Task: estimate the DFT (r2SCAN) result for NbMnRuIr (F-43m, no. 216).
Answer: lightness (L*) 81, CIELAB a* -4, CIELAB b* (+ yellow, − blue) -1 and CIELAB chroma C* 4

Q: What does r2SCAN+rVV10 give for C10H10Br2O2 (Cc, no. 9)?
A: The harmonic average of the effective mass of holes over crystal directions is 3.388 m₀.

Task: estimate the DFT (r2SCAN) result for CaGeIrO6 (P-31c, no. 163) (300 K).
Answer: lattice thermal conductivity along the a axis within a single 100 nm grain 7.7 W m-1 K-1, phonon thermal conductivity in the b direction inside one 100 nm grain 7.7 W m-1 K-1 and c-axis lattice thermal conductivity of a single 100 nm grain 2.7 W m-1 K-1

Q: What does hybrid DFT (HSE06) give for ZnNiRhO4 (Imma, no. 74)?
A: The max abs(m) in Ni atomic spheres is 1.62 μB and the max abs(m) in Rh atomic spheres is 0.52 μB.

Task: estimate the DFT (r2SCAN) result for BiZnInF6 (P312, no. 149).
Answer: ratio of bulk to shear moduli (K/G) 8.07, longitudinal wave speed cL 2.60 km/s, transverse sound velocity 0.85 km/s, mean sound velocity vm 0.97 km/s, TD 109 K and amorphous limit of the lattice thermal conductivity 0.34 W m-1 K-1

Task: estimate the r2SCAN+U result for RbNi2F6 (Fd-3m, no. 227).
Answer: heat of formation -2.34 eV/atom

Task: estimate the DFT (r2SCAN) result for Y5Si3 on InGaAs2(001).
Answer: interfacial energy -1.11 J/m^2

Q: What does DFT (r2SCAN) give for LiPd3In4 (R-3m, no. 166)?
A: The shear modulus μ is 30 GPa and the modulus of elasticity in tension is 81 GPa.

Task: estimate the DFT (r2SCAN) result for Sc4PdIn12 (Im-3m).
Answer: number of electrons in occupied 3d states per Sc atom 1.9, band center ε_3d − EF of occupied Sc states -1.75 eV, number of electrons in occupied 4d states per Pd atom 9.3, band center ε_4d − EF of occupied Pd states -4.06 eV, number of electrons in occupied 5s states per In atom 1.1 and band center ε_5s − EF of occupied In states -5.89 eV

Task: estimate the r2SCAN+rVV10 result for LaPrGeCl2 (P3m1, no. 156).
Answer: shortest Pr–Cl distance 2.93 Å, shortest La–Cl distance 2.94 Å and shortest Pr–Ge distance 3.03 Å

Task: estimate the DFT (r2SCAN) result for La2YRh2 (P4/mbm, no. 127).
Answer: reflectance (λ = 450 nm) 57 %, reflectance (λ = 550 nm) 57 %, reflectance (λ = 633 nm) 57 % and reflectance (λ = 650 nm) 57 %

Task: estimate the DFT (r2SCAN) result for GaAl2P3 (Imm2).
Answer: cell volume per atom 20.4 Å3/atom

Task: estimate the DFT (r2SCAN) result for a randomly mixed alloy of Sc0.25In0.75NbO4 (P2/c, no. 13).
Answer: E_mix 1.9 meV/atom, regular solution parameter Ω 0.060 eV per shared site, theoretical density 5.87 g/cc and departure of the cell volume from Vegard's law (positive if larger) 0.0 %

Task: estimate the DFT (r2SCAN) result for CuAgHgSiTe4 (I-4).
Answer: polycrystalline shear modulus in the Voigt-Reuss-Hill approximation 18.68 GPa, Hill-averaged Young's modulus 49.70 GPa, maximum zone-centre vibrational frequency of the computational cell 343.0 1/cm, E_mix (ref. Cu2HgSiTe4 and Ag2HgSiTe4, both I-42m) 0.157 meV/atom, VRH Poisson's ratio 0.330 and longitudinal wave speed cL in a polycrystal 3.404 km/s

Task: estimate the DFT (r2SCAN) result for BaMn2Ge2 (I4/mmm, no. 139).
Answer: lightness (L*) 74, CIELAB a* 0.00, CIELAB b* (+ yellow, − blue) 4 and CIELAB chroma C* 4

Task: estimate the DFT (r2SCAN) result for Zr3Ru4Zn (R-3m, no. 166).
Answer: N_4d(EF) of Zr in states/(eV·Zr atom) 0.24, N_4d(EF) of Ru in states/(eV·Ru atom) 0.35 and N_3d(EF) of Zn in states/(eV·Zn atom) 0.014

Task: estimate the r2SCAN shifted to the HSE06 gap with spin–orbit coupling result for BiAuOTe (P4/nmm).
Answer: refractive index at 589 nm (E ⊥ c) 3.82 and nc(589 nm) 4.51

Task: estimate the DFT (r2SCAN) result for MgAl4 (Immm, no. 71).
Answer: volume-normalised absorption cross-section of a small spherical particle in water over 400–700 nm 3.4 μm²/μm³ and volume-normalised absorption cross-section of a small spherical particle in water over 700–1350 nm 1.1 μm²/μm³

Task: estimate the r2SCAN+U and HSE06 result for CoMnP2O7 (P1).
Answer: maximum polar-mode LO frequency ωLO 1219 1/cm

Q: What does hybrid DFT (HSE06) give for Si2GeP4 (Imma, no. 74)?
A: The longitudinal wave speed cL in a polycrystal is 6.823 km/s, the isotropic aggregate VS is 3.332 km/s and the Debye temperature ΘD from the average sound velocity is 428.7 K.

Q: What does r2SCAN+rVV10 give for KAg2ScCl6 (R3, no. 146)?
A: The electron effective mass mn* (density of states) is 14 m₀, the effective conduction band density of states (300 K) is 1.3e+21 cm⁻³, the energy separation between the two lowest conduction bands is 0.02 eV, the hole eff. mass is 2.1 m₀, the hole DOS mass mdh is 7.6 m₀ and the effective valence band density of states (300 K) is 5.2e+20 cm⁻³.

Task: estimate the r2SCAN+rVV10 with HSE06 band edges result for cubic titanium cobalt antimonide (100) deposited on chalcopyrite magnesium germanium phosphide (001).
Answer: valence-band edge of TiCoSb above that of MgGeP2 0.51 eV and conduction-band edge of TiCoSb above that of MgGeP2 -0.17 eV

Task: estimate the r2SCAN+U result for CaCoO2 (P63mc).
Answer: site magnetic moment (max.) 2.41 μB, spontaneous magnetization 0.00 T and lowest energy among non-FM spin configurations, referenced to FM -5 meV per magnetic atom

Task: estimate the DFT (r2SCAN) result for Sc5CO5 (C2/m, no. 12).
Answer: avg. Bader charge (Sc) 1.88 e, avg. Bader charge (C) -2.19 e and avg. Bader charge (O) -1.44 e